[r²SCAN] ScIr3B4 (P63/m): interband ε2 (0.5 eV) = 28, interband ε2 (0.75 eV) = 22, interband ε2 (1 eV) = 14, interband ε2 (1.25 eV) = 12, interband ε2 (1.5 eV) = 13, interband ε2 (2 eV) = 23
[r²SCAN] Pt5Cu4Zn (P4/mmm): absorption of a small sphere in water (400 to 700 nm) = 18 μm²/μm³, absorption of a small sphere in water (700 to 1350 nm) = 4.2 μm²/μm³
[r²SCAN with HSE06 band edges] Rb2SbB3O8 (P21/c), Ba on Rb's site, site 4e at 0.21 0.1 0.42: transition level above valence band (+1/-1) = 4.03 eV, transition level below conduction band (+1/-1) = 1.65 eV
[r²SCAN] Zr3Al (P63/mmc): permittivity at 633 nm (ε1) = 2.1, permittivity at 633 nm (ε2) = 24
[r²SCAN] Rb2CuFe(CN)6 (I4/mmm): mean electron effective mass = 4.20 m_e
[r²SCAN] Rh4AgZnGa2 (P4/mmm): formation energy = -0.43 eV/atom
[r²SCAN] Ca3CuGa3Sn2 (P-62m): colour CIELAB (L*) = 84, colour CIELAB (a*) = 1, colour CIELAB (b*) = 5, colour CIELAB (C*) = 5
[r²SCAN] Ti6Nb5Au (Immm): states at Fermi level with spin-orbit coupling = 1.38 per eV per atom
[r²SCAN] W3Mo5 (Amm2): nearest neighbours (Mo–Mo) = 2.73 Å, nearest neighbours (W–Mo) = 2.73 Å
[MS1] AgPt (P4/nmm), same cell size and shape as RuPt: density of states within about 0.2 eV of the Fermi level = 0.804 states/eV per atom, mean Fermi velocity = 4.412 10⁵ m/s
[r²SCAN] NbCo3B2 (P6/mmm): quadrupole coupling size (Co) = 6.71 MHz, highest NQR line (Co) = 1.44 MHz, field gradient Vzz (B) = -0.70 ×10²¹ V/m², field gradient's asymmetry (B) = 0.00, quadrupole coupling size (B) = 0.686 MHz, highest NQR line (B) = 0.343 MHz
[rVV10] SeS (P212121), Sb substituting for S (site 2 of 2), 1 in 16: lattice constant a = 6.727 Å, lattice constant b = 7.500 Å, lattice constant c = 8.475 Å, mean distance from the doped site to its 2 nearest neighbours = 2.667 Å, change in volume per atom = 1.653 %
[r²SCAN+rVV10] two-layer LaI3: work of separation = 0.221 J/m², shear stiffness = 12.1 GPa/nm, gap between the layers' outermost nuclei = 2.202 Å
[r²SCAN+SOC] ScFeCo2 (R-3m): orbital moments (spins along c, Co) = 0.082 μB, orbital moments (spins along a, Co) = 0.076 μB
[PET-OMat-S (machine-learned potential)] ordered Sn0.375Si0.125Ge0.5 (Cm), -3% [001] uniaxial strain: lowest optical phonon at the zone centre (negative if imaginary) = 32.16 cm⁻¹
[HSE06] ScCoRu (Imma): computed band gap = 0.00 eV
[r²SCAN] MgAgAu4 (C2/m) (remark: metallic, and in good metals electrons carry most of the heat): bulk over shear modulus = 4.66, longitudinal sound speed = 3.32 km/s, transverse sound speed = 1.36 km/s, mean sound speed = 1.53 km/s, Debye temperature = 176 K, minimum lattice thermal conductivity = 0.50 W/(m K)
[r²SCAN] Cu2Au3Zn3 (P-62m): states at the Fermi level = 0.27 per eV per atom
[r²SCAN with HSE06 band edges] Zn4BeS5 (I-4m2), Zn vacancy defect (Vac_Zn), crystallographic site 4e at (0, 0, 0.2), synthesis conditions most favoring the defect (remark: further charges may be stable): formation energy with Fermi level in mid gap = 0.69 eV
[PBEsol] MgHg2ZnTe4 (Pmm2): hole mass (harmonic mean over directions) = 0.083 m_e
[HSE06] SiO2 (P-1), Pb replacing Si (Pb_Si) (site 2 of 2), site fraction 1/12 (remark: doubtful: it includes the strain energy of another functional's geometry): substitution energy = 8.13 eV
[r²SCAN+rVV10] Rb6H4S (Cmcm): nearest neighbours (Rb–H) = 2.84 Å, nearest neighbours (Rb–S) = 3.17 Å
[r²SCAN] Ce2OS2 (Pnma): distance to the next valence band of its spin = 0.00 eV, distance to the valence top of the other spin = 1.96 eV
[r²SCAN] Cu3Ag5 (P4mm): interband ε2 (3 eV) = 4.2, interband ε2 (5 eV) = 4.1